Q: What does PBEsol+D3 give for the silver copper gold phosphide Ag4CuAu3P4 [I-42m]?
A: The density of states within about 0.4 eV of the Fermi level is 0.370 states/eV per atom.

Task: estimate the r²SCAN result for TiPd3Pt4 [I4/mmm].
Answer: interband ε2 (3 eV) 17 and interband ε2 (5 eV) 4.9

Q: What does r2SCAN+rVV10 give for thallium chloroplatinate (Tl2PtCl6) [Fm-3m]?
A: The mean on site force constant (Tl) is 19 N/m, the mean on site force constant (Pt) is 439 N/m and the mean on site force constant (Cl) is 93 N/m.

Task: estimate the r2SCAN + SOC result for electrons as charge carriers in thallium lead zirconium sulfide Tl2PbZrS4 [C2/c] (remark: The undoped crystal's own electrons and holes change the coefficient by 10 μV/K or more up to 10¹⁸ per cm³ at 900 K, and the second set's often at heavier doping and lower temperature too. Those values hang on the gap, and on giving electrons and holes the same relaxation time. r2SCAN usually makes a gap too narrow. HSE06 gives these bands a gap of 1.19 eV).
Answer: Seebeck coefficient at 600 K (doping 1e+18 per cm³) -461 μV/K, Seebeck coefficient at 600 K (doping 1e+19 per cm³) -267 μV/K, Seebeck coefficient at 600 K (doping 1e+20 per cm³) -109 μV/K and Seebeck coefficient at 600 K (doping 1e+21 per cm³) -38 μV/K